First-principles data

We ran PBEsol on Sc2Ag5 [I4/mmm, #139] and found that its E_form is -0.07 eV/atom.
When a neutral barium vacancy defect (Vac_{Ba}) in Ba2Sr3InGa5 [P-6m2, #187] (supercell size: 33 atoms, reference: pure elements) is calculated with HSE06 (remark: doubtful: it includes the strain energy of another functional's geometry), the formation energy E_f is 1.33 eV.
When a neutral antimony vacancy defect (Vac_{Sb}) in TiMn2Sb [Fm-3m, #225] (32-atom supercell) is calculated with AM05 (remark: doubtful), the DOS within ~0.4 eV of E_F is 0.868 states/eV per atom, the spin polarization near the Fermi level is -26.72 %, the M_tot per cell is 36.48 Bohr magnetons and the highest spin magnetic moment among all atomic sites is 2.989 Bohr magnetons.
When CaMg6Al [Amm2, #38] is calculated with r²SCAN, the density of states at the Fermi level is 0.44 per eV per atom.
We ran r²SCAN on D03 Fe3Co and found that its α_V/3 at 100 K is 5.0 ppm/K, its α_V/3 at 200 K is 9.0 ppm/K, its α_V/3 at 300 K is 10.3 ppm/K, its α_V/3 at 400 K is 10.9 ppm/K, its α_V/3 at 500 K is 11.2 ppm/K and its α_V/3 at 700 K is 11.5 ppm/K.
When Fe2CoNi [P4/mmm] is calculated with r²SCAN, the highest magnetic moment on any atom is 3.11 Bohr magnetons, the magnetization is 2.21 T, the magnitude of the spin polarisation P at the Fermi energy is 75 % and the min(E_non-FM) − E_FM is 45 meV per magnetic atom.
We ran rVV10 on InSnTe [R-3m, #166] and found that its lowest zone-center optical phonon frequency (negative if imaginary) is 27.09 cm-1.
When Na3La2YSe6 [C2/m] is calculated with r2SCAN + SOC, the r²SCAN bandgap including SOC is 2.32 eV.
We ran HSE06 + SOC on holes in PbV2O6 [C2/m, #12] and found that its peak thermoelectric power factor per relaxation time at 300 K is 9.5 ×10¹⁰ W/(m K² s), its peak thermoelectric power factor per relaxation time at 600 K is 17 ×10¹⁰ W/(m K² s) and its peak thermoelectric power factor per relaxation time at 900 K is 22 ×10¹⁰ W/(m K² s).
When Ni2Ta9S6 [P-62m] is calculated with r²SCAN, the N_3d(E_F) of Ni in states/(eV·Ni atom) is 0.53, the N_5d(E_F) of Ta in states/(eV·Ta atom) is 0.43 and the N_3p(E_F) of S in states/(eV·S atom) is 0.057.
When ordered PbS0.6Te0.4 [I-4m2, #119] is calculated with PBEsol, the E_form is -0.24 eV/atom.
We ran HSE06 on TiCu2Al2 [I4/mmm, #139] and found that its DOS within ~0.2 eV of E_F is 0.302 states/eV per atom, its spin polarization near the Fermi level is -2.77 % and its highest spin magnetic moment among all atomic sites is 0.772 Bohr magnetons.
We ran r²SCAN on HfNi on an a-HfSiO4 substrate (remark: a learned potential made the glass) and found that its work function of the metal surface exposed by separating the interface is 3.49 eV and its rigid work of separation is 2.53 J/m².
We ran HSE06 on Sn on Ga's site in wurtzite GaN [P63mc] (remark: further charges may be stable) and found that its (+1/0) CTL below the CBM is 0.03 eV.
We ran r²SCAN on SrZn2Al5 [Immm, #71] and found that its ε_1 at 633 nm is 1.4 and its imaginary relative permittivity (2nk) at 633 nm is 40.
We ran r2SCAN shifted to the HSE06 gap on CsTl2NbF8 [P2/m, #10] and found that its lowest photon energy with direct absorption coefficient α_dir ≥ 1 μm⁻¹ is 3.83 eV, its theoretical absorption onset relative to the band gap is 0.07 eV, its lowest photon energy with direct absorption coefficient α_dir ≥ 10 μm⁻¹ is 5.36 eV, its absorption coefficient at 589 nm from direct transitions is 0.00 per μm and its ideal PCE at 0.5 μm absorber thickness (direct transitions only) is 0.2 %.
We ran PBEsol on Ti2Pd2GaBi [I-42d] (remark: without LO-TO splitting) and found that its ω_max(Γ) is 260 cm-1.
When UTa2OS6Cl6 [P-1] is calculated with r2SCAN+rVV10 shifted to the HSE06 gap, the real part of the refractive index at 589 nm with the electric field 28° off the b axis is 2.07, the RI at 589 nm (vibration direction 30° from a) is 2.12 and the RI at 589 nm (40° from the c axis) is 2.14.
When ordered TiPtS0.5Se3.5 [P3m1, #156] is calculated with HSE03 (remark: doubtful: the average over energy may be far from the value at the Fermi level itself, and can even change the other way), the DOS within ~0.4 eV of E_F is 0.209 states/eV per atom.
We ran PBEsol on Ca4N2ClI [R-3m] and found that its E_form is -1.50 eV/atom.
We ran r2SCAN+U on KZn2UCl8 [R-3] and found that its minimum zinc–chlorine bond distance d_min is 2.18 angstrom, its minimum uranium–chlorine bond distance d_min is 2.79 angstrom and its minimum potassium–chlorine bond distance d_min is 3.68 angstrom.
We ran r²SCAN on NbW2AgAl5 [C2] (+1% biaxial strain in the (100) plane) and found that its cell volume per atom is 16.1 Å³/atom.
When Ca3SnBi4 [Pmn21, #31] is calculated with r2SCAN+rVV10, the cell volume per atom is 30.3 Å³/atom.
When ordered Zr0.5Ti0.5Cl2Br2 [P-1, #2] (superlattice with 2/2 periodicity) is calculated with rev-vdW-DF2 (remark: doubtful), the m_h* (harmonic average over directions) is 1.321 m_e.